Q: What does HSE06 give for Sr2GeO4 [I4/mmm] (carriers: electrons)?
A: The HSE06 minimum same-k energy spacing from the lowest conduction band to the next near the conduction band minimum (up to 5 eV) is 2.19 eV.

Task: estimate the HSE06 result for NbMo2O6 [P42/mnm] (remark: without spin-orbit coupling).
Answer: HSE06 minimum same-k energy spacing from the lowest conduction band to the next near the conduction band minimum (up to 5 eV) 0.50 eV